DFT results

r2SCAN+U run on Sr2UNpO6 in P21/c finished: energy above the convex hull = 15 meV per atom, density ρ = 7.73 g/cm^3
r2SCAN+rVV10 run on N2H7I in Pbcn finished: energy above the convex hull = 0.0 meV per atom, E_coh = 3.19 eV atom⁻¹, density ρ = 2.12 g/cm^3, formation energy per atom including spin-orbit coupling = -0.443 eV atom⁻¹